{"compound": "Mg4ZnSe5", "space_group": "R3m", "system": "Se on Zn's site", "method": "HSE06", "transition level above valence band (-1/-2) [eV]": 2.48, "transition level below conduction band (-1/-2) [eV]": 0.57}